According to r2SCAN+U, ScFeF6 [R-3, rhombohedral] has a rms displacement along one axis at 0 K (Fe) of 0.040 Å, a rms displacement along one axis at 0 K (Sc) of 0.042 Å and a rms displacement along one axis at 0 K (F) of 0.067 Å.